Simulation summary

| formula | space group | theory | hyperbolic bandwidth [eV] | mean ε2 over 800–2500 nm (interband only, no Drude term) |
|---|---|---|---|---|
| intermetallic Ba2RhPtIn4 | Amm2, No. 38 | r2SCAN | 0.00 | 32 |
| intermetallic Ca4Ag2In | P63/mmc, No. 194 | r2SCAN | 0.00 | 44 |